Computed values

1. monoclinic AlRu₂Y₂ [C2/c]: r2SCAN (remark: metallic, and in good metals electrons carry most of the heat) K/μ 2.97, longitudinal sound velocity vL 4.86 km s⁻¹, sound velocity vT (shear mode) 2.34 km s⁻¹, Debye velocity 2.63 km s⁻¹, Debye temperature θD 288 K, minimal lattice thermal conductivity (k_min) 0.71 W/mK